Simulation summary

formula	symmetry	functional	remark	result
Ca$_4$PrO(BO$_3$)$_3$	Cm	r2SCAN	4f levels left out	upper-bound estimate of the polarization reversal barrier E$_b$ 160 meV/atom; upper bound to the double-well depth of the polar distortion 141 meV/atom; upper limit on the intrinsic ferroelectric switching field E$_{sw}$ 170 MV/cm; energy difference ΔE (non-polar reference minus polar structure) 141 meV/atom
Zn2VO(PO4)2	I4cm	r²SCAN+U	-	upper-bound estimate of the polarization reversal barrier E$_b$ 169 meV/atom
γ-Li$_3$PS$_4$	-	r2SCAN	-	upper-bound estimate of the polarization reversal barrier E$_b$ 227 meV/atom; upper bound to the double-well depth of the polar distortion 227 meV/atom; upper limit on the intrinsic ferroelectric switching field E$_{sw}$ 65.6 MV/cm; energy difference ΔE (non-polar reference minus polar structure) 227 meV/atom